First-principles data

HSE06 hybrid DFT gives SrTi$_4$O$_9$ [P4/n] a cell volume V (28 atoms) of 389.8 Å³. PBE+U predicts that AgMnHf$_2$F$_{11}$ [C2/m] has a cell volume V (30 atoms) of 467.1 Å³. BEEF-vdW predicts that Ag$_7$PbP$_3$S$_{12}$ [P2$_1$/c] (remark: it relaxed far from the starting structure) has a cell volume V (92 atoms) of 2166 Å³. DFT (PBEsol) gives Hg$_6$S$_2$TeSe$_3$ [P1] a cell volume V of 341.8 Å³, a number of formula units Z of 1 and a volume per atom of 28.49 Å³.